Calculated properties

Cs6TeI2 [Fm-3m, cubic] by DFT (PBE) => volume of the unit cell 2844 Å³, number of formula units Z 4
La2Pd4Zn3 [Cmce, orthorhombic] by DFT (r2SCAN) => volume of the unit cell (36 atoms) 680.4 Å³
Sc2CHF [R-3m, rhombohedral] by r²SCAN+rVV10 => volume of the unit cell (hexagonal axes, Z = 6) 355.2 Å³, volume per atom 11.84 Å³
PbMg3Se2Te2 [R3m, rhombohedral] by PET-MAD-S 1.6 (machine-learned potential) => volume of the unit cell (hexagonal axes) 612.2 Å³, number of atoms in the cell 24
BaCuSb [P-6m2, hexagonal] by vdW-DF2 => volume of the unit cell (Z = 1) 96.81 Å³
Ca3In2O6 [I4/mmm, tetragonal] by MACE-MPA-0 (machine-learned potential) => volume of the unit cell (Z = 2) 334.1 Å³, volume per atom 15.19 Å³
CoNi4Cu5 [P-6m2, hexagonal] by DFT (PBEsol) => volume of the unit cell 108.2 Å³, number of atoms in the cell 10
NiAs-type SnCu [P63/mmc, hexagonal] by optB88-vdW => volume of the unit cell 81.91 Å³, number of atoms in the cell 4
Li2Fe3Ni9Si4P3 [P-6, hexagonal] by DFT (r2SCAN) => volume of the unit cell 249.3 Å³, number of atoms in the cell 21, volume per atom 11.87 Å³
Ba2SiP4 [I-42d, tetragonal] by r²SCAN+rVV10 => volume of the unit cell 721.3 Å³, number of atoms in the cell 28
Sr2AuBi [Fm-3m] by TM => volume of the unit cell 491.4 Å³, number of formula units Z 4
Pb3Zn2Te5 [R-3m, rhombohedral] by PET-OMat-S (machine-learned potential) => volume of the unit cell (hexagonal axes, Z = 3) 919.8 Å³, volume per atom 30.66 Å³
CdPbSSe [R3m, rhombohedral] by DFT (PBEsol) => volume of the unit cell (hexagonal axes, 12 atoms) 286.6 Å³, volume per atom 23.88 Å³
Bi4MgNb2O12 [Fmm2, orthorhombic] by DFT (r2SCAN) => volume of the unit cell (Z = 4) 1065 Å³
Ba2MnSeO6 [P4/mmm, tetragonal] by DFT (r2SCAN) (remark: not the ground state) => volume of the unit cell 127.7 Å³, number of formula units Z 1
FeCo5 [P-3m1, trigonal] by DFT (PBEsol) => volume of the unit cell (Z = 1) 64.13 Å³